Calculated properties

In₄Sb₃As in #215
functional: r2SCAN+rVV10
direction-averaged coefficient of linear thermal expansion (CLTE) at 300 K: 5.3 10⁻⁶/K
mean αL (300–1000 K): 5.6 10⁻⁶/K
mean linear CTE at 300 K (full QHA): 5.4 10⁻⁶/K
mode-averaged Grüneisen parameter ⟨γ⟩ at T = 300 K: 0.63
thermal pressure slope αV·KT at 300 K: 0.77 MPa/K
zero-point lattice expansion ΔV/V: 0.27 % of volume

CsCl-type YbCd
functional: DFT (r2SCAN)
direction-averaged coefficient of linear thermal expansion (CLTE) at 300 K: 17.0 10⁻⁶/K
mean αL (300–1000 K): 17.4 10⁻⁶/K
mean linear CTE at 300 K (full QHA): 18.6 10⁻⁶/K
electronic thermal expansion coefficient αel: 0.2 10⁻⁶/K
mode-averaged Grüneisen parameter ⟨γ⟩ at T = 300 K: 1.36
thermal pressure slope αV·KT at 300 K: 2.2 MPa/K

AgCuAl₂Te₄ in #82
functional: r2SCAN+rVV10
direction-averaged coefficient of linear thermal expansion (CLTE) at 300 K: 7.9 10⁻⁶/K
mean αL (300–1000 K): 8.4 10⁻⁶/K
mean linear CTE at 300 K (full QHA): 8.3 10⁻⁶/K
mode-averaged Grüneisen parameter ⟨γ⟩ at T = 300 K: 0.94
thermal pressure slope αV·KT at 300 K: 1.3 MPa/K
zero-point lattice expansion ΔV/V: 0.40 % of volume

Ga₂TeS₂ in #109
functional: r2SCAN+rVV10
direction-averaged coefficient of linear thermal expansion (CLTE) at 300 K: 8.9 10⁻⁶/K
mean αL (300–1000 K): 9.6 10⁻⁶/K
mean linear CTE at 300 K (full QHA): 9.2 10⁻⁶/K
mode-averaged Grüneisen parameter ⟨γ⟩ at T = 300 K: 0.58
thermal pressure slope αV·KT at 300 K: 0.86 MPa/K
zero-point lattice expansion ΔV/V: 0.43 % of volume

B8 aluminium arsenide
functional: DFT (r2SCAN)
direction-averaged coefficient of linear thermal expansion (CLTE) at 300 K: 15.0 10⁻⁶/K
mean linear CTE at 300 K (full QHA): 16.4 10⁻⁶/K
electronic thermal expansion coefficient αel: 0.1 10⁻⁶/K
mode-averaged Grüneisen parameter ⟨γ⟩ at T = 300 K: 1.91
thermal pressure slope αV·KT at 300 K: 4.1 MPa/K
zero-point lattice expansion ΔV/V: 0.67 % of volume
experiment: AlAs (F-43m): linear thermal expansion coefficient 5.2 10⁻⁶/K (300 K), Grüneisen parameter 0.66 (high-temperature value, thermal expansion)

skutterudite SrRu₄Sb₁₂
functional: DFT (r2SCAN)
direction-averaged coefficient of linear thermal expansion (CLTE) at 300 K: 9.1 10⁻⁶/K
mean αL (300–1000 K): 9.6 10⁻⁶/K
mean linear CTE at 300 K (full QHA): 9.6 10⁻⁶/K
electronic thermal expansion coefficient αel: 0.2 10⁻⁶/K
mode-averaged Grüneisen parameter ⟨γ⟩ at T = 300 K: 1.61
thermal pressure slope αV·KT at 300 K: 2.7 MPa/K